Computed values

Q: What does r²SCAN+U+rVV10 fit to orders give for TlFeCl<sub>3</sub> (thallium iron trichloride) in Cmmm?
A: The magnon bandwidth from energy mapping is 32 meV, the paramagnetic Curie temperature θ<sub>p</sub> by total-energy mapping of magnetic orders is -304 K and the spin-wave speed c from a spin model fitted to the energies of magnetic orderings is 14.3 km/s.
When TlFeCl3 (P63/mmc) is measured, the Curie-Weiss temperature is 2 K (fit above about 80 K).